{"compound": "triclinic NiZrWN4", "space_group": "P-1, triclinic", "method": "r²SCAN", "formation energy [eV per atom]": -0.71}
{"compound": "anatase TiO2", "method": "BEEF-vdW", "formation energy [eV per atom]": -3.04, "expt.": "formation enthalpy = -939.7 kJ/mol (anatase, 298 K)"}